Calculated properties

1. hexagonal RhCoFeSbAs4 (P6_3mc, #186): r2SCAN+rVV10 unit cell volume 291.2 Å³, number of atoms in the cell 16